Task: estimate the r2SCAN+rVV10 result for AuInO2 (gold indium oxide) (space group R-3m) (temperature: 300).
Answer: lattice thermal conductivity along c at 300 K by the Boltzmann equation in r2SCAN 35.50 W/(m K)